La3Ni7Ge4 (space group C2/m) / r²SCAN / energy above hull 88 meV/atom / cohesive energy 4.78 eV/atom / states at Fermi level 0.57 per eV per atom / unenhanced Sommerfeld coefficient 18.9 mJ/(mol K²) / density 7.90 g/cm³